Crystal & Symmetry & Method & Remark & Result \\
\hline
Ba2CdSbP & P21/m, monoclinic & r2SCAN+rVV10 & - & conventional cell volume (Z = 2) 354.3 Å³ \\
CaFeSn & P4/nmm & DFT (LDA) & doubtful: it relaxed to a cell whose proportions differ from the given one's by over 8% & conventional cell volume 124.4 Å³; number of atoms in the cell 6; volume per atom 20.74 Å³ \\